Formula; Symmetry; Theory; Result
CsHgTaCl6; P312; r2SCAN+rVV10; "me* in the ab plane 14 m₀; electron effective mass along c 2.6 m₀"
SrSeO3; Pnma; DFT (r2SCAN); "electron effective mass along c 1.7 m₀; electron effective mass along b 2.8 m₀; electron effective mass along a 8.1 m₀"